Ta2HfAsP2 (space group Amm2) by PET-MAD-S 1.6 (machine-learned potential) => cell volume V (12 atoms) 203.0 Å³
CuInSbS4 (space group Imma) by PBEsol => cell volume V (28 atoms) 582.6 Å³, volume per atom 20.81 Å³
MgHgSe2 (space group I-42d) by PBEsol => cell volume V 439.2 Å³, number of formula units Z 4
ZrReSi (space group Pnma) by r²SCAN => cell volume V (Z = 4) 197.4 Å³
Pt2Ag8Au (space group C2/m) by r²SCAN => cell volume V (22 atoms) 370.3 Å³, volume per atom 16.83 Å³
CoNi2In3 (space group P-3m1) by r²SCAN => cell volume V (Z = 1) 91.85 Å³
BiTaO4 (space group I4_1/amd) by PW91 => cell volume V (Z = 4) 393.7 Å³
Zr2SiN4 (space group I-42d) by PBEsol => cell volume V (Z = 4) 349.1 Å³, volume per atom 12.47 Å³
Nd2Sn2O7 (space group Fd-3m) by r2SCANh => cell volume V 1187 Å³, number of formula units Z 8
In2NAs (space group R3m) by r²SCAN => cell volume V (hexagonal axes) 258.0 Å³, number of atoms in the cell 12
NiSn2 (space group Fm-3m) by r²SCAN => cell volume V 241.2 Å³, number of formula units Z 4, volume per atom 20.10 Å³
MgRhCuGa (space group F-43m) by LDA => cell volume V 214.0 Å³, number of atoms in the cell 16, volume per atom 13.37 Å³
NaBSe2 (space group Amm2) by PBE => cell volume V (Z = 2) 208.0 Å³
NaAgS (space group P6_3/mmc) by PBEsol => cell volume V (6 atoms) 119.7 Å³
Zr5Sn2C3 (space group R-3m) by HSE06 => cell volume V (hexagonal axes) 506.0 Å³, number of atoms in the cell 30
Mg3Fe9Cr4O24 (space group P1) by r²SCAN => cell volume V 413.6 Å³, number of atoms in the cell 40
GaAl3As4 (space group P-43m) by r2SCAN+rVV10 => cell volume V 181.4 Å³, number of formula units Z 1
CdPSe2S (space group C2/m) by PET-OMat-S+D3(BJ) (machine-learned potential) => cell volume V 474.3 Å³, number of formula units Z 4
U2C2Se (space group C2/c) by r2SCAN+rVV10 => cell volume V (Z = 4) 356.2 Å³
rock-salt InN (space group Fm-3m) by PET-OMAD-S (machine-learned potential) => cell volume V (8 atoms) 100.6 Å³
NbOsCo3Cu3 (space group P-4m2) by SevenNet-l3i5 (machine-learned potential) => cell volume V (8 atoms) 99.38 Å³, volume per atom 12.42 Å³
AgCd2AlS4 (space group I-42m) by PBEsol => cell volume V 363.0 Å³, number of formula units Z 2, volume per atom 22.68 Å³
TiNi5Al4 (space group P4/mmm) by MACE-MPA-0 (machine-learned potential) => cell volume V (Z = 1) 123.4 Å³
HfSn2S3Se3 (space group R3) by rVV10 => cell volume V (hexagonal axes, 27 atoms) 687.0 Å³
Ca5CAs2 (space group R-3m) by r²SCAN => cell volume V (hexagonal axes) 574.6 Å³, number of formula units Z 3
AgAu3Hg4SeS3 (space group P1) by PET-MAD-S 1.6 (machine-learned potential) => cell volume V 303.8 Å³, number of formula units Z 1
PrSiB3 (space group I4_1/amd) by PBE => cell volume V 529.6 Å³, number of formula units Z 8
V6CO2 (space group P-31m) by HISS => cell volume V 91.86 Å³, number of atoms in the cell 9
Ti3InO6 (space group R3) by PET-OMat-S (machine-learned potential) => cell volume V (hexagonal axes, 30 atoms) 341.7 Å³, volume per atom 11.39 Å³
In3Ga2P4Sb (space group R3m) by HSE06 => cell volume V (hexagonal axes, 30 atoms) 756.4 Å³
NbPdP8 (space group P-31c) by r²SCAN => cell volume V (20 atoms) 321.0 Å³
LaGaSe2 (space group R-3m) by r2SCAN+rVV10 => cell volume V (hexagonal axes, 12 atoms) 349.0 Å³